Simulation summary

crystal	symmetry	functional	result
monoclinic FeNaP2O6F2	P2_1/c, monoclinic	r2SCAN+U	nearest neighbours (P–O) 1.50 Å; nearest neighbours (P–F) 1.57 Å; nearest neighbours (Fe–O) 1.96 Å; nearest neighbours (Na–F) 2.25 Å
Rb2Mn2USe6	C2/m	r2SCAN+rVV10	nearest neighbours (Mn–Se) 2.62 Å; nearest neighbours (U–Se) 2.74 Å; nearest neighbours (Rb–Se) 3.36 Å
monoclinic In2Mg3Ba4	C2/m, monoclinic	DFT (r2SCAN)	nearest neighbours (Mg–In) 3.08 Å; nearest neighbours (Mg–Mg) 3.10 Å; nearest neighbours (Ba–In) 3.56 Å
Sr2SmCu2NbO8	I4/mcm	DFT (r2SCAN)	nearest neighbours (Cu–O) 1.94 Å; nearest neighbours (Nb–O) 1.95 Å; nearest neighbours (Sm–O) 2.44 Å; nearest neighbours (Sr–O) 2.72 Å
Ba2AuGa4Al3	P-4m2	DFT (r2SCAN)	nearest neighbours (Au–Ga) 2.67 Å; nearest neighbours (Ga–Al) 2.67 Å; nearest neighbours (Ba–Al) 3.47 Å
tetragonal Au2CuV	P4/mmm, tetragonal	DFT (r2SCAN)	nearest neighbours (Cu–Au) 2.70 Å; nearest neighbours (V–Au) 2.80 Å
trigonal Hg2SrRb3Cl9	P-3m1, trigonal	r2SCAN+rVV10	nearest neighbours (Hg–Cl) 2.61 Å; nearest neighbours (Sr–Cl) 2.80 Å; nearest neighbours (Rb–Cl) 3.52 Å
monoclinic PuNa2SbTe4	P2/m, monoclinic	r2SCAN+rVV10	nearest neighbours (Sb–Te) 3.09 Å; nearest neighbours (Pu–Te) 3.14 Å; nearest neighbours (Na–Te) 3.21 Å
rhombohedral Co2CeCsBr8	R-3, rhombohedral	r2SCAN+U+rVV10	nearest neighbours (Co–Br) 2.34 Å; nearest neighbours (Ce–Br) 2.92 Å; nearest neighbours (Cs–Br) 3.86 Å
hexagonal ScHS	P-6m2, hexagonal	DFT (r2SCAN)	nearest neighbours (Sc–H) 2.02 Å; nearest neighbours (Sc–S) 2.68 Å
rhombohedral CrCe3Na3O8	R-3m, rhombohedral	r2SCAN+U	nearest neighbours (Cr–O) 2.08 Å; nearest neighbours (Ce–O) 2.33 Å; nearest neighbours (Na–O) 2.49 Å
orthorhombic InFe11O16	Cmcm, orthorhombic	r2SCAN+U	nearest neighbours (Fe–O) 1.87 Å; nearest neighbours (In–O) 2.04 Å
orthorhombic GaInMgO4	Imma, orthorhombic	DFT (r2SCAN)	nearest neighbours (Ga–O) 1.88 Å; nearest neighbours (Mg–O) 2.09 Å; nearest neighbours (In–O) 2.15 Å
Tl2UGeTe4	P2/m	r2SCAN+rVV10	nearest neighbours (Ge–Te) 3.01 Å; nearest neighbours (U–Te) 3.02 Å; nearest neighbours (Tl–Te) 3.40 Å
monoclinic V2GaO5	C2/c, monoclinic	r2SCAN+U	nearest neighbours (Ga–O) 1.80 Å; nearest neighbours (V–O) 1.85 Å
monoclinic AlIn3Sr3	C2/m, monoclinic	DFT (r2SCAN)	nearest neighbours (In–Al) 2.83 Å; nearest neighbours (In–In) 2.99 Å; nearest neighbours (Sr–In) 3.39 Å
orthorhombic WNa3O4F	Pnma, orthorhombic	DFT (r2SCAN)	nearest neighbours (W–O) 1.78 Å; nearest neighbours (Na–F) 2.22 Å
tetragonal FeCaSi4O10	P4/ncc, tetragonal	r2SCAN+U	nearest neighbours (Si–O) 1.59 Å; nearest neighbours (Fe–O) 2.00 Å; nearest neighbours (Ca–O) 2.35 Å
CsCl-type RhIn	Pm-3m	DFT (r2SCAN)	nearest neighbours (Rh–In) 2.77 Å
Cu2TiAl	Fm-3m	DFT (r2SCAN)	nearest neighbours (Cu–Al) 2.59 Å; nearest neighbours (Cu–Ti) 2.59 Å
orthorhombic AgPd3B	Amm2, orthorhombic	DFT (r2SCAN)	nearest neighbours (Pd–B) 1.99 Å; nearest neighbours (Ag–B) 2.40 Å
orthorhombic PtV2	Fmmm, orthorhombic	DFT (r2SCAN)	nearest neighbours (Pt–Pt) 2.66 Å; nearest neighbours (V–V) 2.66 Å
monoclinic NiSc5	C2/m, monoclinic	DFT (r2SCAN)	nearest neighbours (Sc–Ni) 2.64 Å; nearest neighbours (Sc–Sc) 3.07 Å
orthorhombic AuGdOSe	Cmme, orthorhombic	DFT (r2SCAN)	nearest neighbours (Gd–O) 2.30 Å; nearest neighbours (Au–Se) 2.52 Å